Simulation summary

Q: What does optB88-vdW give for DyICl2 (space group Cmcm) (remark: 4f moments left out)?
A: The total magnetic moment is 0.00 μB/formula unit.

Q: What does HSE06+D3 give for Fe2 O4 Si1 (space group No. 62) (remark: D3 may have made this false; in its own antiferromagnetic order)?
A: The total magnetic moment is 0.00 μB/formula unit.

Q: What does r2SCANh give for RbZn3GaS5 (space group C2/c)?
A: The total magnetic moment is 0.00 μB/formula unit.

Q: What does LAK give for Ca1 Fe1 La2 O6 (space group No. 148) (remark: another spin order may be lower)?
A: The total magnetic moment is 2.0 μB/formula unit.

Q: What does r2SCAN+rVV10 give for B2 S3 (space group No. 14)?
A: The total magnetic moment is 0.00 μB/formula unit.

Q: What does r2SCAN+rVV10 give for CsAuAmSe3 (space group Cmcm)?
A: The total magnetic moment is 0.00 μB/formula unit.

Task: estimate the DFT (PBE) result for Cu2 O5 Se1 (space group No. 12).
Answer: total magnetic moment 0.22 μB/formula unit

Task: estimate the r2SCAN+U result for NiO(OH) (space group Pmn21).
Answer: total magnetic moment 1.0 μB/formula unit

Task: estimate the r2SCAN meta-GGA result for BaSnF6 (space group F-43m).
Answer: total magnetic moment 0.00 μB/formula unit

Task: estimate the r2SCAN meta-GGA result for Cs1 Mn1 O2 (space group No. 64) (remark: another spin order may be lower).
Answer: total magnetic moment 4.0 μB/formula unit

Task: estimate the rVV10 result for WCo3 (space group P-6m2) (remark: other calculations of this phase find no net moment).
Answer: total magnetic moment 3.90 μB/formula unit

Q: What does r2SCAN meta-GGA give for SrHg2Sn2 (space group I4/mmm)?
A: The total magnetic moment is 0.00 μB/formula unit.

Task: estimate the r2SCAN+rVV10 result for K1 Na1 O6 Ta2 (space group No. 146).
Answer: total magnetic moment 0.00 μB/formula unit

Q: What does r2SCAN meta-GGA give for Cr1 Cu2 Fe3 O8 (space group No. 17)?
A: The total magnetic moment is 0.00 μB/formula unit.

Task: estimate the HSE06 hybrid DFT result for Er1 O4 W1 (space group No. 65) (remark: another spin order may be lower).
Answer: total magnetic moment 2.00 μB/formula unit

Q: What does r2SCAN meta-GGA give for K3Y3Sb4 (space group I-43d)?
A: The total magnetic moment is 0.00 μB/formula unit.

Q: What does r2SCAN meta-GGA give for Ni11 Ti5 (space group No. 38)?
A: The total magnetic moment is 0.00 μB/formula unit.

Q: What does DFT-LDA give for Co5 Fe1 Zn2 (space group No. 139) (remark: another spin order may be lower)?
A: The total magnetic moment is 8.78 μB/formula unit.

Q: What does r2SCAN+rVV10 give for CaSO4 (space group P6222)?
A: The total magnetic moment is 0.00 μB/formula unit.

Task: estimate the r2SCAN meta-GGA result for Ni3 V1 (space group No. 59).
Answer: total magnetic moment 0.00 μB/formula unit

Task: estimate the r2SCAN meta-GGA result for B8 Nb3 Sc1 (space group No. 191).
Answer: total magnetic moment 0.00 μB/formula unit

Task: estimate the HSEsol result for Al1 La1 Mg1 Mn2 (space group No. 119) (remark: doubtful: it relaxed to a cell whose proportions differ from the given one's by over 8%; another spin order may be lower).
Answer: total magnetic moment 8.82 μB/formula unit

Q: What does r2SCAN meta-GGA give for Nb1 O16 Sc2 Si4 Ta1 (space group No. 115)?
A: The total magnetic moment is 0.00 μB/formula unit.

Task: estimate the DFT (PBE) result for GdPt8 (space group R-3m).
Answer: total magnetic moment 6.96 μB/formula unit